Simulation summary

half-Heusler PtHfGe; PBEsol; theoretical smallest direct gap 1.276 eV
CuLaS<sub>2</sub> (space group P2<sub>1</sub>/c, no. 14), uniaxially strained by +2% along [010], zero transverse strain; PBE; theoretical smallest direct gap 1.270 eV
germanous oxide (space group P4/nmm, no. 129); rev-vdW-DF2; theoretical smallest direct gap 1.868 eV
zinc-blende indium monophosphide (space group F-43m, no. 216), +0.75% (001) biaxial strain; HSE06@PBE; theoretical smallest direct gap 1.238 eV [observed: unstrained InP (cubic (-43m), F-43m): band gap = 1.35 eV]